Simulation summary

Within ensemble Monte Carlo (on r²SCAN's valleys corrected by HSE06), ordered Mg0.5Zn0.5S (space group Pna21, #33) (bands: hse06, direction: fastest, kelvin: 300, field: 100, length: 50) is found to have a maximum drift velocity of electrons of 1.81 10⁷ cm/s, a field at which electrons reach 90% of their maximum velocity of 89 kV/cm, a field at the electrons' peak velocity of 120 kV/cm, a fall of the electrons' velocity between the field of its maximum and twice that field of 40 %, a drift velocity of electrons at 100 kV/cm of 1.74 10⁷ cm/s and a mean energy of electrons at 100 kV/cm of 0.191 eV. Within ensemble Monte Carlo (on r²SCAN's valleys corrected by HSE06), CuPt-ordered In0.5Al0.5P (space group R3m, #160) (bands: hse06, direction: fastest, kelvin: 300, field: 20, length: 50) is found to have a maximum drift velocity of electrons of 1.32 10⁷ cm/s, a field at which electrons reach 90% of their maximum velocity of 56 kV/cm, a fall of the electrons' velocity between the field of its maximum and twice that field of 15 %, a drift velocity of electrons at 20 kV/cm of 0.70 10⁷ cm/s, a mean energy of electrons at 20 kV/cm of 0.050 eV and a mean velocity of electrons over their first 50 nm at 20 kV/cm of 0.60 10⁷ cm/s.